{"formula": "Zr5Ge2Bi2", "sg": "Cmce", "xc": "DFT-r2SCAN", "remark": "metallic, and in good metals electrons carry most of the heat", "bulk over shear modulus": 2.95, "longitudinal sound speed [km/s]": 4.23, "transverse sound speed [km/s]": 2.04, "mean sound speed [km/s]": 2.30, "Debye temperature [K]": 244, "minimum lattice thermal conductivity [W/(m K)]": 0.59}
{"formula": "ternary skutterudite Rh2Ge3S3", "sg": "R-3", "xc": "r2SCAN shifted to the HSE06 gap", "refractive index at long wavelengths": 3.57, "electronic permittivity": 12.8, "refractive index at 589 nm": 4.19, "birefringence at long wavelengths": 0.027, "birefringence at 589 nm": 0.079, "onset of direct absorption at 1 per μm [eV]": 1.41}
{"formula": "Ba3Bi2O6", "sg": "P-1", "case": "p-type carriers", "xc": "HSE06 + spin-orbit coupling", "remark": "The holes are so heavy that they may hop rather than move in bands, which the calculation assumes", "highest power factor over relaxation time (300 K) [×10¹⁰ W/(m K² s)]": 3.5}
{"formula": "C26H40O2", "sg": "P-1", "xc": "DFT-r2SCAN", "r2SCAN gap without the coupling [eV]": 3.13}
{"formula": "amorphous ZrO2", "case": "I on O's site, mean over sites", "xc": "DFT-HSE06", "remark": "this method failed its lab check; a learned potential made the glass; only 2 of 6 sites gave a value", "effective correlation energy U (charge 0) [eV]": 0.31}
{"formula": "C17H12ClN3O5", "sg": "P-1", "xc": "r2SCAN+rVV10", "electron mass (at 25° from [101]) [m_e]": 15, "electron mass (at 11° from [1−1−1]) [m_e]": 27}
{"formula": "Ni3(O2)4", "sg": "R-3", "xc": "r2SCAN+U", "formation energy [eV/atom]": -0.6}
{"formula": "Sr3Ag11", "sg": "C2/m", "case": "Y substitutional on Sr (YSr) (16-fold site), site fraction 1/6", "xc": "HSE12s", "density of states within about 0.4 eV of the Fermi level [states/eV per atom]": 0.334}
{"formula": "Sr2NdMn3O9", "sg": "C2/c", "xc": "DFT-r2SCAN", "density [g/cm³]": 6.23, "energy above competing phases [meV/atom]": 7, "states at Fermi level [per eV per atom]": 0.04}
{"formula": "cubic TiC(100) on top of α-Mg3Sb2(10-11)", "xc": "r2SCAN+rVV10", "shortest distance across [Å]": 2.18, "interface dipole [eV]": 0.733}
{"formula": "Y4As3", "sg": "R-3m", "xc": "DFT-r2SCAN", "product of λ and the phonons' mean square energy in r2SCAN, with any correction for spin-orbit coupling [meV²]": 53, "logarithmic mean energy of the phonons that couple in r2SCAN, with any correction for spin-orbit coupling [meV]": 12.1}
{"formula": "PbBi2CdO6", "sg": "R3", "xc": "r2SCAN shifted to the HSE06 gap", "refractive index at 589 nm (across c)": 2.53, "refractive index at 589 nm (along c)": 2.42}